The (11-20) surface of HgSnS [P3m1, #156] (t_film = 3.9 Å) was studied in r²SCAN, where its average nearest-neighbour interatomic distance equals 2.582 Å, its slab thickness between the outermost nuclei equals 2.161 Å and its shortest interatomic distance d_min equals 2.538 Å.
Hg7Cu [Cmmm, #65] was studied in GGA-PBEsol (remark: doubtful), where its average nearest-neighbour interatomic distance equals 2.812 Å.
Within GGA-PBEsol, the (101) surface of Gd2O2Te [I4/mmm] (3.7 Å film) is found to have an average nearest-neighbour interatomic distance of 2.311 Å, a slab thickness between the outermost nuclei of 2.054 Å and a shortest interatomic distance d_min of 2.129 Å.
Within HSE, K2TeI6 [I4/m, #87] (at the lattice parameters of K2TeAt6) is found to have an average nearest-neighbour interatomic distance of 3.137 Å and a mean first-shell distance at the I site of 2.942 Å.
Te3MoO12 [Pmmm, #47] (at the lattice parameters of W3MoO12) was studied in r²SCAN, where its average nearest-neighbour interatomic distance equals 1.900 Å and its mean distance d_avg of the 6 nearest atoms from the Te site equals 1.902 Å.
Within r²SCAN, 2H-YCuO2 (+1% equibiaxial strain in (0001), other strain components zero) is found to have an average nearest-neighbour interatomic distance of 1.935 Å, a shortest center-to-vertex distance in the O coordination polyhedron of 1.814 Å and a maximum distance from O to its first-shell neighbors of 1.814 Å.
Zn2GaPN4 [I-4] (+3% biaxial strain in the (001) plane, other dimensions held) was studied in HSE, where its average nearest-neighbour interatomic distance equals 1.817 Å, its shortest center-to-vertex distance in the Ga coordination polyhedron equals 1.964 Å and its maximum distance from Ga to its first-shell neighbors equals 1.964 Å.
A sheet of Cu2TeCl6 [R-3] (2 layers) was studied in HSE06+D3, where its average nearest-neighbour interatomic distance equals 2.283 Å, its geometric thickness (center to center of the outermost atoms) equals 9.149 Å and its average interlayer spacing equals 6.142 Å.
MnGa2Al6 [P-62m] (+2% uniaxial strain along [0001], other dimensions held) was studied in r²SCAN, where its average nearest-neighbour interatomic distance equals 2.533 Å, its shortest center-to-vertex distance in the Ga coordination polyhedron equals 2.672 Å and its maximum distance from Ga to its first-shell neighbors equals 2.798 Å.
Within GGA-PBEsol, Zr4WMn5 [P4/mmm, #123] (at the lattice parameters of Ti4WMn5) is found to have an average nearest-neighbour interatomic distance of 2.535 Å and a mean distance d_avg of the 8 nearest atoms from the Zr site of 2.567 Å.
Within GGA-PBEsol, the (1 0 0) surface of In2AsSb [P4/nmm, #129] (t_film = 5.7 Å) is found to have an average nearest-neighbour interatomic distance of 2.822 Å, a slab thickness between the outermost nuclei of 3.751 Å and a shortest interatomic distance d_min of 2.685 Å.
Within r²SCAN, TiIrAgGa [F-43m, #216] (at the lattice parameters of TiIrCuGa) is found to have an average nearest-neighbour interatomic distance of 2.627 Å and a mean distance d_avg of the 8 nearest atoms from the Ag site of 2.627 Å.
Within HSE06+D3, a sheet of Cu2ZrS3 [P21/m] (2 layers) (remark: doubtful: the cells may differ in a second way, such as a distortion that only some of them made, so their differences needn't come from the stated change) is found to have an average nearest-neighbour interatomic distance of 2.326 Å, a geometric thickness (center to center of the outermost atoms) of 8.502 Å and an average interlayer spacing of 5.259 Å.
YC [Cmcm, #63] (at the lattice parameters of YB) was studied in r²SCAN, where its average nearest-neighbour interatomic distance equals 2.198 Å and its mean distance d_avg of the 2 nearest atoms from the C site equals 1.803 Å.
ZrAgGe [I4/mmm, #139] (at the lattice parameters of ZrCuGe) was studied in r²SCAN, where its average nearest-neighbour interatomic distance equals 2.613 Å and its mean distance d_avg of the 12 nearest atoms from the Ag site equals 2.785 Å.
Within HSE, CsLiMnTe2 [I-4m2, #119] (+1.6% equibiaxial strain in (001), other strain components zero) (remark: not the ground state) is found to have an average nearest-neighbour interatomic distance of 3.065 Å, a shortest center-to-vertex distance in the Cs coordination polyhedron of 4.082 Å and a maximum distance from Cs to its first-shell neighbors of 4.082 Å.
Within r²SCAN, Au3Cd [I4/mmm] (+2% uniaxial strain along [110], other dimensions held) is found to have an average nearest-neighbour interatomic distance of 2.943 Å, a shortest center-to-vertex distance in the Cd coordination polyhedron of 2.943 Å and a maximum distance from Cd to its first-shell neighbors of 3.002 Å.
The (0 1 0) surface of MnPt2Zn8 [Immm, #71] (t_film = 10.5 Å) was studied in r²SCAN (remark: not the ground state), where its average nearest-neighbour interatomic distance equals 2.579 Å, its slab thickness between the outermost nuclei equals 9.728 Å and its shortest interatomic distance d_min equals 2.526 Å.
Within GGA-PBEsol, HfZr2CrN4 [C2, #5] (at the lattice parameters of HfZr2TiN4) is found to have an average nearest-neighbour interatomic distance of 2.189 Å and a mean distance d_avg of the 6 nearest atoms from the Cr site of 2.197 Å.
Within r²SCAN, Re5Ag3 [Cmm2, #35] (at the lattice parameters of Nb5Ag3) is found to have an average nearest-neighbour interatomic distance of 2.712 Å and a mean distance d_avg of the 14 nearest atoms from the Re site of 2.971 Å.
Lu2BiAsO8 [C2, #5] (at the lattice parameters of Lu2BiSbO8) was studied in r²SCAN, where its average nearest-neighbour interatomic distance equals 1.933 Å and its mean distance d_avg of the 6 nearest atoms from the As site equals 2.062 Å.
CaGa2Si2 [P-3m1, #164] (at the lattice parameters of LaGa2Si2) was studied in r²SCAN, where its average nearest-neighbour interatomic distance equals 2.647 Å and its mean distance d_avg of the 12 nearest atoms from the Ca site equals 3.264 Å.
Within r²SCAN, Nb6Au7 [R-3m] (on the lattice of Nb6Ni7) is found to have an average nearest-neighbour interatomic distance of 2.487 Å and a mean first-shell distance at the Au site of 2.630 Å.
Within r²SCAN, Mo2TiCrN4 [Imma] (on the lattice of Hf2TiCrN4) is found to have an average nearest-neighbour interatomic distance of 2.158 Å and a mean distance d_avg of the 6 nearest atoms from the Mo site of 2.230 Å.